Simulation summary

compound  space group  case  theory  remark  result
MnBi₂GeS₆  R3  substitutional cadmium impurity at the bismuth site (CdBi) (site 1 of 2), 1 in 6  SevenNet-l3i5 (machine-learned potential)  not the ground state  substitutional energy 0.06 eV
La₂MnNi₃Sb₄  P4̄m2  -  DFT (r2SCAN)  -  product of resistivity and electron mean free path along the least favourable axis 56.1 ×10⁻¹⁶ Ω m²
Y₄Ni₃Ge  Pmm2  -  DFT (r2SCAN)  -  spectral reflectance R(λ) at 450 nm 50 %; spectral reflectance R(λ) at 550 nm 56 %; spectral reflectance R(λ) at 633 nm 58 %; spectral reflectance R(λ) at 650 nm 58 %
HfZrCu₆ (112̄0) surface  R3̄  7.4 Å film  DFT (r2SCAN)  -  computed energy band gap 0.00 eV
Ni₈SiP₂  Immm  -  DFT (r2SCAN)  -  abs. cross section per particle volume (small sphere in water, 400–700 nm) 20 μm²/μm³; abs. cross section per particle volume (small sphere in water, 700–1350 nm) 4.2 μm²/μm³
AgGeBr₃·H₂O  Cc  -  hybrid DFT (HSE06)  -  net magnetization 0.00 μB/atom
CaRhGe  P4/nmm  -  DFT (r2SCAN)  -  dNN(Rh–Ge) 2.50 Å; dNN(Ca–Rh) 3.06 Å
Cu₂HgSiTe₃S  Cm  substitutional cobalt impurity at the copper site (CoCu)  r2SCAN+rVV10 with HSE06 band edges  further charges may be stable  (+/0) thermodynamic transition level above the valence band edge 0.37 eV; (+/0) thermodynamic transition level below the conduction band edge 0.42 eV
Ti₅VAu₂  P4̄m2  -  DFT (PBEsol)  -  lowest optical-branch frequency at the BZ center (negative for an imaginary mode) 105.8 cm-1; phonon-limited basal-plane resistivity at room temperature 27.71 μΩ·cm; c-axis resistivity due to electron-phonon scattering at room temperature 42.17 μΩ·cm; electron-phonon coupling strength λ 0.284; electron mean free path at room temperature 4.980 nm
LaPd₂Rh₂Hg  Imm2  -  HSEsol  -  DOS within ~0.4 eV of EF 0.481 states/eV per atom
C₅H₅AgClN₅O₄  P1̄  -  r2SCAN+rVV10  -  energy above the convex hull 570 meV atom⁻¹; cohesive energy (E_coh) 4.36 eV per atom; crystallographic density Dx 2.59 g/cm3
Zr3InC  Pm-3m  -  TM  doubtful: it includes the strain energy of another functional's geometry  E_form -0.65 eV per atom